With r2SCAN with HSE06 band edges, we obtain for magnesium on the copper site in AgCuHgSiSe4 (space group No. 82) (remark: further charges may be stable) an ε(+/0) − E_v of 0.84 eV and an E_c − ε(+/0) of 0.01 eV.
With HSE06, we obtain for a tin self-interstitial in BaSnS3 (space group No. 62) (remark: further charges may be stable) an ε(4+/2+) − E_v of 0.50 eV, an E_c − ε(4+/2+) of 1.18 eV, an ε(2+/0) − E_v of 0.98 eV and an E_c − ε(2+/0) of 0.71 eV.
With r2SCAN with HSE06 band edges, we obtain for aluminum on the germanium site in K2ZrGe2O7 (space group No. 15) (remark: further charges may be stable) an ε(0/−) − E_v of 1.89 eV and an E_c − ε(0/−) of 4.05 eV.
With r2SCAN with HSE06 band edges, we obtain for a nitrogen vacancy in SrWON2 (space group No. 1) (position 1a, x/a = 0.26, y/b = 0.71, z/c = 0.74) (remark: further charges may be stable) an ε(3+/2+) − E_v of 1.00 eV, an E_c − ε(3+/2+) of 0.40 eV, an ε(2+/+) − E_v of 1.02 eV, an E_c − ε(2+/+) of 0.39 eV, an ε(+/0) − E_v of 1.40 eV and an E_c − ε(+/0) of 0.00 eV.
With r2SCAN+rVV10 with HSE06 band edges, we obtain for fluorine on the selenium site in SrCa2Se3 (space group No. 164) (2d site at (1/3, 2/3, 0.82)) an ε(+/0) − E_v of 2.92 eV and an E_c − ε(+/0) of 0.05 eV.
Calculations on cobalt on the indium site in AgCdInSe3 (space group No. 8) with DD-RSH-CAM yield an ε(0/−) − E_v of 0.05 eV and an E_c − ε(0/−) of 1.05 eV.
Calculations on a mercury self-interstitial in ordered Mg0.25Hg0.75S (space group No. 215) with r2SCAN+rVV10 with HSE06 band edges (remark: further charges may be stable) yield an ε(2+/+) − E_v of 1.34 eV, an E_c − ε(2+/+) of 0.02 eV, an ε(+/0) − E_v of 1.36 eV and an E_c − ε(+/0) of 0.01 eV.
With r2SCAN with HSE06 band edges, we obtain for P on In's site in InAlP2 (space group P-4m2) an ε(2+/+) − E_v of 0.97 eV, an E_c − ε(2+/+) of 1.30 eV, an ε(+/0) − E_v of 1.29 eV, an E_c − ε(+/0) of 0.98 eV, an ε(0/−) − E_v of 1.80 eV and an E_c − ε(0/−) of 0.48 eV.
Calculations on a hydrogen vacancy in C4H5AgN2 (space group No. 14) (atomic position 4e: 0.16, 0.48, 0.11) with DD-RSH-CAM yield an ε(+/0) − E_v of 1.13 eV, an E_c − ε(+/0) of 4.72 eV, an ε(0/−) − E_v of 4.07 eV and an E_c − ε(0/−) of 1.77 eV.
With r2SCAN+rVV10 with HSE06 band edges, we obtain for manganese on the magnesium site in LiMg2InSe4 (space group No. 31) an ε(+/0) − E_v of 0.35 eV and an E_c − ε(+/0) of 2.76 eV.
Calculations on an indium self-interstitial in chalcopyrite CuInS2 (space group No. 122) with r2SCAN with HSE06 band edges yield an ε(+/0) − E_v of 1.18 eV and an E_c − ε(+/0) of 0.01 eV.
With HSE06, we obtain for calcium on the lanthanum site in alpha-La2S3 (4c position, (x, y, z) = (0.14, 0.25, 0.2)) an ε(+/−) − E_v of 0.50 eV and an E_c − ε(+/−) of 1.23 eV.
With HSE06, we obtain for interstitial H in BaTa2O6 (space group P-31m) an ε(+/−) − E_v of 4.22 eV and an E_c − ε(+/−) of 1.71 eV.
Calculations on a pair made of carbon on the oxygen site and chlorine on the oxygen site in beta-Ga2O3 with r2SCAN yield an ε(+/−) − E_v of 2.32 eV.
Calculations on vanadium on the cadmium site in ordered CdTe0.75Se0.25 (space group No. 215) with HSE06 yield an ε(+/0) − E_v of 0.62 eV and an E_c − ε(+/0) of 0.82 eV.
Calculations on a pair made of lithium on the magnesium site and sodium on the magnesium site in MgO with PBE0 yield an ε(0/−) − E_v of 0.97 eV and an ε(−/2−) − E_v of 1.41 eV.